Computed values

ZnSnSbP [Cc] | LAK (remark: doubtful: it includes the strain energy of another functional's geometry) | ΔH_mix relative to ZnSnP2 (I-42d) and ZnSnSb2 (I-42d) 39.65 meV per atom